{"compound": "monoclinic Bi2Pd3Te2", "space_group": "C2/m", "method": "r2SCAN", "electron occupation of the 5s subshell per tellurium atom": 1.8, "occupied Te 5s band centre relative to EF [eV]": -11.59, "electron occupation of the 5p subshell per tellurium atom": 4.2, "occupied Te 5p band centre relative to EF [eV]": -3.23}
{"compound": "InGa3O6", "space_group": "P-1", "system": "Fe on Ga's site, site 2i at 0.42 0.69 0.82, in the growth that favours it most", "method": "r²SCAN with HSE06 band edges", "defect formation energy of the +2 charge state for EF at the valence band edge [eV]": -1.82, "defect formation energy of the -1 charge state for EF at the valence band edge [eV]": 4.30}
{"compound": "orthorhombic Cl2OZn2", "space_group": "Fddd", "system": "+1% uniaxial strain along [001]", "method": "r²SCAN0", "theoretical smallest direct gap [eV]": 5.050}
{"compound": "natisite-type GeLi2O5Ti", "method": "r²SCAN+rVV10", "cohesive energy [eV per atom]": 5.51}